Simulation summary

r2SCAN+rVV10 with HSE06 band edges run on orthorhombic Zn2SnO4(001) [spinel (100)] contacted by cubic CoSi2(111) (remark: this method failed a lab check: a barrier's change between two metals on one substrate) finished: n-type barrier height = 0.0320 eV, p-type barrier height = 2.78 eV
r2SCAN with hybrid band edges run on amorphous B0.7La0.3O1.5 on monolayer WSe2 (remark: a learned potential made the glass; this method failed its lab check) finished: electron tunneling barrier = 2.69 eV, hole tunneling barrier = 3.142 eV
r2SCAN+rVV10 with HSE06 band edges run on cubic CdS(100) contacted by hexagonal MoN(10-10) (remark: this method failed a lab check: a barrier's change between two metals on one substrate) finished: n-type barrier height = 0.637 eV, p-type barrier height = 1.47 eV
r2SCAN+rVV10 with HSE06 band edges run on orthorhombic Ca2Ge(001) contacted by hexagonal Re(10-10) (remark: this method failed a lab check: a barrier's change between two metals on one substrate) finished: n-type barrier height = 0.698 eV, p-type barrier height = -0.00375 eV
r2SCAN+rVV10 with HSE06 band edges run on antiperovskite K3AuO(110) contacted by cubic Cu3Au(110) (remark: this method failed a lab check: a barrier's change between two metals on one substrate) finished: n-type barrier height = 0.50 eV, p-type barrier height = 0.91 eV
r2SCAN+rVV10 with HSE06 band edges run on Ir(001) coating on Na2O(111) finished: n-type barrier height = 2.59 eV
r2SCAN+rVV10 with HSE06 band edges run on 1L HfS2 in contact with PtTe (remark: this method failed a lab check: a barrier's change between two contacts, against spectra) finished: n-type barrier height = 0.289 eV, p-type barrier height = 1.764 eV
r2SCAN with HSE06 band edges run on W/CdTe(110) (remark: this method failed a lab check: a barrier's change between two contacts on one III–V crystal; this method failed a lab check: a barrier's change between two nitrides or other such compounds on Si or Ge) finished: n-type barrier height = -0.24 eV, p-type barrier height = 1.48 eV [observed: W on CdTe: Schottky barrier for holes = 1.05 eV]